First-principles data

Within AMSET without the carriers' screening of phonons (r2SCAN's bands fitted to HSE06's, with spin-orbit coupling), half-Heusler yttrium platinum antimonide (temperature: 900, bands: hse06, carriers: holes, doping: 19) is found to have a p-type Seebeck coefficient S (10¹⁹ cm⁻³, 900 K, AMSET) of 316 μV K⁻¹, a p-type PF_max (AMSET, 900 K) of 77.8 μW/(cm K²), a p-type PF_max (AMSET, best axis, 900 K) of 77.8 μW/(cm K²), a p-type power factor anisotropy at 900 K (AMSET, best-axis peak over worst-axis value at the same doping) of 1.0 and a peak p-type ZT at 900 K with an assumed lattice thermal conductivity of 2.02. intermetallic Ca7Sn2Bi2 in R-3m (temperature: 900, bands: hse06, carriers: holes, doping: 19) was studied in AMSET without the carriers' screening of phonons (r2SCAN's bands fitted to HSE06's, with spin-orbit coupling), where its p-type Seebeck coefficient S (10¹⁹ cm⁻³, 900 K, AMSET) equals 461 μV K⁻¹, its p-type PF_max (AMSET, 900 K) equals 3.6 μW/(cm K²), its p-type PF_max (AMSET, best axis, 900 K) equals 4.9 μW/(cm K²), its p-type power factor anisotropy at 900 K (AMSET, best-axis peak over worst-axis value at the same doping) equals 4.2 and its peak p-type ZT at 900 K with an assumed lattice thermal conductivity equals 0.30.